DFT results

GAM predicts that rhombohedral ScCd$_3$AlO$_6$ [No. 160] has a computed band gap of 0.86 eV.
hybrid DFT (HSE06) gives tetragonal La$_2$Ru$_2$GeSi [No. 99] (at 4 gigapascals) a computed band gap of 0.00 eV.
r2SCAN+rVV10 shifted to the HSE06 gap predicts that tetragonal AgIn$_3$As$_2$S$_2$ [No. 115] has a computed absorption onset energy minus bandgap of 0.03 eV, a direct-transition absorption onset at α = 10 × 10⁴ cm⁻¹ of 2.49 eV, an optical absorption coefficient for vertical transitions at a wavelength of 589 nm of 8.8 per μm and an ideal solar conversion efficiency of a 0.5 micron thick PV cell without phonon-assisted absorption of 21.8 %.
DD-RSH-CAM predicts that V$_\text{Mg}$ in tetragonal MgGa$_2$SiN$_4$ [No. 121] (remark: further charges may be stable) has a (−1/−2) level relative to the valence band maximum of 2.47 eV and a (−1/−2) level's depth below the conduction band minimum of 2.36 eV.
DFT (LDA) predicts that IrGaO4 [I41md] has a volume of 10.1 Å³/atom.
DD-RSH-CAM gives Cl$_\text{O}$ in orthorhombic ZnPt$_3$O$_6$ [No. 65] (Wyckoff 4j, x = 0, y = 0.15, z = 0.5) (remark: further charges may be stable) a (+1/−1) level relative to the valence band maximum of 1.05 eV and a (+1/−1) level's depth below the conduction band minimum of 0.31 eV.
r2SCAN+rVV10 predicts that triclinic C$_{22}$H$_{20}$CuN$_4$O$_6$ [No. 2] has a shear modulus of elasticity of 7.4 GPa, a modulus of elasticity of 19.4 GPa, a Poisson's ratio σ of 0.30, a mass density of 1.68 g/cm^3, a B of 12.6 GPa and an A$_U$ of 21.
DFT (r2SCAN) gives a (114)-oriented surface of tetragonal Sr$_2$Mn$_3$As$_2$O$_2$ [No. 139] (terminated by Mn over SrAs) a WF of 3.85 eV.
r2SCAN with HSE06 band edges predicts that Mo$_\text{Re}$ in monoclinic Rb$_2$Na$_3$ReO$_6$ [No. 12] (remark: further charges may be stable) has a number of unpaired electrons per defect of charge +1 of 0.00, a number of unpaired electrons per defect of charge 0 of 1 and a number of unpaired electrons per defect of charge -1 of 0.00.
DFT (r2SCAN) gives HfNi2P2 [P-3m1] a worst-axis ρ$_{0λ}$ of 15.2 ×10⁻¹⁶ Ω m².
hybrid DFT (HSE06) predicts that Cd$_\text{Ta}$ in non-crystalline O-Ta (28.6 at.% Ta, balance O) (remark: this method missed its lab check; a learned potential made the glass) has a standard deviation over sites of the vertical charge transition level above the VBM, charge -2 to -3 of 0.23 eV.
r2SCAN+rVV10 predicts that tetragonal TlInSe$_2$(110) on a trigonal SnSe$_2$(0001) substrate has a W$_{sep}$ of 0.256 J/m2, a shortest nearest-neighbor distance across the interface of 3.50 Å and a dipole potential step across the interface of -0.741 eV.